BeTe(110) (F-43m)/Ba2ZnN2(001) (I4/mmm) junction by r2SCAN+rVV10 → work of separation 0.367 J/m², shortest interfacial contact distance 3.55 Å, potential step due to the interface dipole 2.18 eV
Imm2 Cu2SnTe3(010) on I4/mmm MoSi2(101) by r2SCAN+rVV10 → work of separation 1.42 J/m², shortest interfacial contact distance 2.30 Å, contact potential difference Φ(Cu2SnTe3) − Φ(MoSi2) -0.425 eV
film of Na(110) on CuAl2-type Mo2B(101) by r2SCAN+rVV10 → work of separation 1.45 J/m², min(W_sep, 2γ_metal) 0.53 J/m², contact angle 0 °, vertical distance across the interface 2.26 Å
P4/mmm TiAl(001) on Fm-3m CdF2(111) by r2SCAN+rVV10 (remark: this method failed a lab check: work of separation) → work of separation 2.80 J/m²
Ta(100) (Im-3m)/BaGeF6(10-10) (R-3m) junction by r2SCAN+rVV10 (remark: this method failed a lab check: work of separation) → work of separation 2.04 J/m²
MoGe2(001) (Pnma)/Y5Ge3(10-10) (P63/mcm) junction by r2SCAN+rVV10 → work of separation 2.70 J/m², shortest interfacial contact distance 2.68 Å, contact potential difference Φ(MoGe2) − Φ(Y5Ge3) 2.26 eV
Pd5B2(11-1) (C2/c)/ZrN(100) (Fm-3m) junction by r2SCAN+rVV10 → work of separation 2.52 J/m², shortest interfacial contact distance 2.17 Å, contact potential difference Φ(Pd5B2) − Φ(ZrN) 2.71 eV
Pbca HfO2(010) on C2221 Y3TaO7(010) by r2SCAN+rVV10 → work of separation 1.72 J/m², shortest interfacial contact distance 1.96 Å, potential step due to the interface dipole -0.0625 eV
Mg2Si(110) (Fm-3m)/NaScO2(10-14) (R-3m) junction by r2SCAN+rVV10 → work of separation 0.657 J/m², shortest interfacial contact distance 2.13 Å, potential step due to the interface dipole 2.20 eV
Ga2Se3(010) (Cc)/SiC(110) (F-43m) junction by r2SCAN+rVV10 → work of separation 1.33 J/m², shortest interfacial contact distance 1.98 Å, potential step due to the interface dipole -0.84 eV
film of CuPd(110) on GeO2(100) (rutile type) by r2SCAN+rVV10 (remark: this method failed a lab check: a work of adhesion's change between two substrates) → work of separation 0.75 J/m², min(W_sep, 2γ_metal) 0.75 J/m², contact angle 128 °
Pt(111) (Fm-3m)/GeO2(100) (P42/mnm) junction by r2SCAN+rVV10 (remark: this method failed a lab check: work of separation) → work of separation 0.740 J/m²
film of Ru(0001) on Sn-terminated 211 MAX-type Zr2SnC(0001) by r2SCAN+rVV10 → work of separation 3.71 J/m², min(W_sep, 2γ_metal) 3.71 J/m², contact angle 81.7 °, vertical distance across the interface 2.30 Å
TiH2(101) (I4/mmm)/Cu(100) (Fm-3m) junction, lattice match 4 by r2SCAN+rVV10 → work of separation 2.49 J/m², shortest interfacial contact distance 1.71 Å, contact potential difference Φ(TiH2) − Φ(Cu) -0.321 eV
Pnma CaH2(100) on Fd-3m Ge(111), fit 3 by r2SCAN+rVV10 → work of separation 1.24 J/m², shortest interfacial contact distance 1.57 Å, potential step due to the interface dipole -1.16 eV
Nb5Ge3(110) (I4/mcm)/Bi(01-12) (R-3m) junction by r2SCAN+rVV10 → work of separation 2.10 J/m², shortest interfacial contact distance 2.88 Å, contact potential difference Φ(Nb5Ge3) − Φ(Bi) -0.131 eV
P2/c YTaO4(001) on Pnma CaTiO3(010) by r2SCAN+rVV10 → work of separation 2.13 J/m², shortest interfacial contact distance 2.08 Å, potential step due to the interface dipole 3.45 eV
bilayer CrCu2Se4 by r2SCAN+rVV10 (remark: this method failed a lab check: work of separation) → work of separation 0.355 J/m²
ZnSe(100) (F-43m)/SrSe(100) (Fm-3m) junction by r2SCAN+rVV10 → work of separation 0.20 J/m², shortest interfacial contact distance 3.23 Å, potential step due to the interface dipole 0.34 eV
Pnma SrZrO3(010) on P42/nmc ZrO2(001), fit 2 by r2SCAN+rVV10 → work of separation 1.67 J/m², shortest interfacial contact distance 1.99 Å, potential step due to the interface dipole -0.964 eV
Pm-3m FeRh(110) on F-43m GaSb(110) by r2SCAN+rVV10 (remark: this method failed a lab check: work of separation) → work of separation 2.16 J/m²
Au(111) (Fm-3m)/Ba2Bi2O5(100) (P21/c) junction by r2SCAN+rVV10 (remark: this method failed a lab check: work of separation) → work of separation 0.768 J/m²
Ta(110) (Im-3m)/CaSc2O4(001) (Pnma) junction by r2SCAN+rVV10 (remark: this method failed a lab check: work of separation) → work of separation 2.15 J/m²
TaN(100) (Fm-3m)/HfSiS(001) (P4/nmm) junction by r2SCAN+rVV10 → work of separation 1.25 J/m², shortest interfacial contact distance 2.65 Å, contact potential difference Φ(TaN) − Φ(HfSiS) -1.56 eV
Bi4Se3(0001) (R-3m)/TiSi(001) (Pnma) junction by r2SCAN+rVV10 → work of separation 0.869 J/m², shortest interfacial contact distance 2.83 Å, contact potential difference Φ(Bi4Se3) − Φ(TiSi) 0.408 eV
InGaP2(100) (P-4m2) [zincblende (110)]/PbS(100) (Fm-3m) junction by r2SCAN+rVV10 → work of separation 0.46 J/m², shortest interfacial contact distance 2.74 Å, potential step due to the interface dipole 0.93 eV
R-3m Bi2Se3(0001) on Pnma SnS(100) by r2SCAN+rVV10 → work of separation 0.30 J/m², shortest interfacial contact distance 3.30 Å
Cu2ZnSiTe4(001) (I-42m)/Li3TaO4(001) (C2/c) junction by r2SCAN+rVV10 → work of separation 0.65 J/m², shortest interfacial contact distance 1.94 Å, potential step due to the interface dipole 0.17 eV
ZnSe(100) (F-43m)/LaSF(001) (P4/nmm) junction by r2SCAN+rVV10 → work of separation 0.906 J/m², shortest interfacial contact distance 2.58 Å, potential step due to the interface dipole 0.301 eV
ZnPdF6(0001) (R-3)/WSe2(0001) (P63/mmc) junction by r2SCAN+rVV10 → work of separation 0.48 J/m², shortest interfacial contact distance 2.92 Å, potential step due to the interface dipole 2.99 eV
Cmc21 MoP2(010) on Pm-3m Cu3Au(100) by r2SCAN+rVV10 → work of separation 2.52 J/m², shortest interfacial contact distance 2.19 Å, contact potential difference Φ(MoP2) − Φ(Cu3Au) 0.354 eV
P63/mmc Hf(0001) on Fddd TiSi2(001) by r2SCAN+rVV10 → work of separation 4.03 J/m², shortest interfacial contact distance 2.54 Å, contact potential difference Φ(Hf) − Φ(TiSi2) 1.01 eV